At the r2SCAN level, monoclinic Ge1 P2 Sc6 Te3 in C2/m shows an energy above hull (E_hull) of 30 meV atom⁻¹, a cohesive energy (E_coh) of 4.92 eV per atom, a Fermi-level density of states of 0.39 per eV per atom, a γ_bare of 11.0 mJ/(mol K²), a density of 4.87 g/cm3 and a SOC-corrected formation energy of -1.444 eV per atom.